| Crystal | Space group | System | Functional | Result |
|---|---|---|---|---|
| monoclinic As1 Sc3 Te3 | P2₁/m | at 300 K | r²SCAN+rVV10 | 100 × F_cubic/F_harmonic at classical thermal displacements 18; percentage contribution of four-phonon processes to the scattering of heat-carrying phonons 5; tunnelling contribution as a percentage of thermal conductivity 3 |
| AuGaSe2 | P42/m | at 300 K | r²SCAN+rVV10 | 100 × F_cubic/F_harmonic at classical thermal displacements 21; percentage contribution of four-phonon processes to the scattering of heat-carrying phonons 12; tunnelling contribution as a percentage of thermal conductivity 3 |
| rhombohedral GdOF (gadolinium oxyfluoride) | R-3m | at 600 K | r²SCAN | 100 × F_cubic/F_harmonic at classical thermal displacements 21; percentage contribution of four-phonon processes to the scattering of heat-carrying phonons 9; tunnelling contribution as a percentage of thermal conductivity 12 |
| rhombohedral Cr9 O2 S22 Sr6 | R-3 | at 300 K | r²SCAN | 100 × F_cubic/F_harmonic at classical thermal displacements 19; percentage contribution of four-phonon processes to the scattering of heat-carrying phonons 11; tunnelling contribution as a percentage of thermal conductivity 27 |
| wadsleyite (magnesium orthosilicate) | Imma | at 600 K | r²SCAN | 100 × F_cubic/F_harmonic at classical thermal displacements 19; percentage contribution of four-phonon processes to the scattering of heat-carrying phonons 7; tunnelling contribution as a percentage of thermal conductivity 14 |
| monoclinic Ag1 Hf1 O5 P1 | C2/c | at 300 K | r²SCAN | 100 × F_cubic/F_harmonic at classical thermal displacements 15; tunnelling contribution as a percentage of thermal conductivity 26 |
| Ba2HfSe2S2 | I4/mmm | at 300 K | r²SCAN+rVV10 | 100 × F_cubic/F_harmonic at classical thermal displacements 17; percentage contribution of four-phonon processes to the scattering of heat-carrying phonons 15; tunnelling contribution as a percentage of thermal conductivity 8 |
| rhombohedral Mg1 O2 V1 | R-3m | at 600 K | r²SCAN+U | 100 × F_cubic/F_harmonic at classical thermal displacements 20; percentage contribution of four-phonon processes to the scattering of heat-carrying phonons 23; tunnelling contribution as a percentage of thermal conductivity 2 |